Computed values

r²SCAN gives GeIn2Li2S6 (space group Cc) a C11 of 58.4 GPa, a C12 of 21.5 GPa, a C13 of 16.4 GPa, a C22 of 42.2 GPa, a C23 of 14.7 GPa and a C33 of 63.5 GPa.
r²SCAN predicts that the Y-Mg-Rh compound Y3MgRh4 (space group R-3m) has an electric field gradient Vzz at Mg of -0.18 ×10²¹ V/m², a Mg-site field-gradient asymmetry parameter of 0.00, an abs(CQ) for Mg of 0.857 MHz and a highest Mg NQR frequency of 0.257 MHz.
HSE06 gives tungsten molybdenum oxide (WMoO6) (space group Amm2) a calculated smallest direct gap of 2.81 eV and a calculated energy gap including spin-orbit interaction of 2.67 eV.
r²SCAN+rVV10 predicts that CsGaS2-mC16 (calculated at 300 K) has an a-axis phonon thermal conductivity κph of 1.2 W/(m·K), a lattice thermal conductivity along the b axis of 0.67 W/(m·K) and a lattice thermal conductivity along [001] of 3.8 W/(m·K).
r²SCAN predicts that KF (space group Fm-3m) has a K phonon band center of 140 cm⁻¹ and a F phonon band center of 192 cm⁻¹.
rev-vdW-DF2 gives bismuth scandium indium nitride (BiSc3In2N6) (space group P3m1) a ΔHf of -0.85 eV per atom.
PBEsol gives Cu2GeSe3TeZn (space group Cm) a density of states within about 0.4 eV of the Fermi energy of 0.147 states/eV per atom and a ΔE_mix vs. I-42m Cu2ZnGeTe4 and I-42m Cu2ZnGeSe4 of 10.25 meV atom⁻¹.
PBEsol+SOC gives the (100) face of uranium nitride chloride (space group P4/nmm) (15.3 Å thick) (remark: doubtful) a calculated electronic band gap of 0.00 eV.
HSE06 predicts that a two-dimensional crystal of molybdenum tin sulfide (MoSn4S10) (space group C2/m) (layer count 1) has a largest local magnetic moment (spin contribution) of 1.489 Bohr magnetons.
r²SCAN+rVV10 gives InS4Sb (space group P2/m) an E_exf per unit area of 16.8 meV Å⁻², an exfoliation energy E_exf of 66 meV atom⁻¹ and an ionization potential of the 2D sheet of 6.66 eV.
r²SCAN gives Ni2VS4 (space group Imma) a ⟨q_Bader⟩(Ni) of 0.71 e, a ⟨q_Bader⟩(V) of 1.55 e and a ⟨q_Bader⟩(S) of -0.74 e.
r²SCAN+rVV10 shifted to the HSE06 gap gives bismuth disulfide (space group C2/m) a calculated E_onset − Eg of 0.23 eV, a threshold energy for direct absorption of 10 per micrometer of 2.18 eV, an α_direct at λ = 589 nm of 7.1 per μm and a maximum theoretical PV efficiency for a 0.5-micrometer-thick absorber (direct absorption only) of 20.8 %.
r²SCAN gives the Ag-Ga-Al compound Ag4Ga2Al3 (space group P3m1) a reflectance at 450 nm of 78 %, a reflectance at 550 nm of 85 %, a reflectance at 633 nm of 86 % and a reflectance at 650 nm of 85 %.
PET-OMat-S (machine-learned potential) gives Pt7Ni4 (space group P-1) a V/N of 14.0 Å^3/atom.
r²SCAN gives yttrium rhodium germanide (Y3Rh4Ge4) (space group Immm) a Rh–Ge nearest-neighbor distance of 2.42 Å and an Y–Ge nearest-neighbor distance of 3.09 Å.
r²SCAN predicts that V3MoGa2C2 (space group P3m1) has a maximum ρλ over the transport axes of 42.4 ×10⁻¹⁶ Ω m² and a spin polarization of the current of 0.0 %.
GLLB-SC gives Se2Sr3Te (space group P-3m1) a hole effective mass (harmonic mean over directions) of 0.574 mₑ.
r²SCAN predicts that strontium lead iridium oxide (SrPb2IrO6) (space group P2_1/c) has a net spin moment of 0.00 Bohr magnetons per atom.
a photovoltaic cell's simulation (drift-diffusion, with HSE06's gap and AMSET on r²SCAN's bands) gives AsIn2PTe4Zn4 (space group Pmm2) (light: sun, lifetime: 1, gap: HSE06, bands: semilocal) a photovoltaic efficiency η in sunlight of 19.1 %, a Voc (solar illumination) of 0.84 V, an Isc per watt of incident sunlight of 286 mA/W and a FF under sunlight of 79 %.
r²SCAN with HSE06 band edges predicts that V_{Hf} in strontium hafnate (space group Pnma) (remark: further charges may be stable) has a zero-phonon transition energy for electron capture by the q = 0 defect of 3.94 eV, a lattice reorganization energy λ (e⁻ capture, initial q = 0) of 3.28 eV, a mean phonon energy ħω for electron capture at q = 0 of 47 meV, a lower bound on the Huang–Rhys factor S for electron capture in charge state 0 of 70.0 and a classical barrier for electron capture by multiphonon emission at a center of charge 0 of 0.03 eV.
r²SCAN+rVV10 predicts that N2S2Sn (space group C2/m) has a CBM effective mass of 0.59 mₑ.
r²SCAN+U shifted to the HSE06 gap predicts that magnesium nickel oxide (MgNiO3) (space group R-3) has a static index of refraction (electronic only) of 2.59, a high-frequency dielectric constant of 6.70, a refractive index n (λ = 589 nm) of 2.86, a Δn(λ → ∞) of 0.165, a double refraction for 589 nm light of 0.224 and a constringence of 6.8.
r²SCAN gives La3PdAl3Si2 (space group P-62m) a V/N of 22.3 Å^3/atom.
r²SCAN + spin-orbit coupling gives n-type conduction in strontium bismuth oxide (Sr4Bi2O) (space group I4mm) (remark: The undoped crystal's own electrons and holes change the coefficient by 10 μV/K or more up to 10¹⁸ per cm³ at 900 K, and the second set's often at heavier doping and lower temperature too. Those values hang on the gap, and on giving electrons and holes the same relaxation time. r2SCAN usually makes a gap too narrow. HSE06 gives these bands a gap of 0.88 eV) a S at carrier concentration 1e+18 cm⁻³ and T = 300 K of -333 μV K⁻¹, a S at carrier concentration 1e+19 cm⁻³ and T = 300 K of -154 μV K⁻¹ and a S at carrier concentration 1e+20 cm⁻³ and T = 300 K of -52 μV K⁻¹.